DFT results

B₃P₂Sb in Imm2 by DFT-PBEsol => heat of formation -0.10 eV/atom
Mn₂GeTe₃ in P6₃/mmc by DFT-HSE06 => calculated band-gap energy 0.81 eV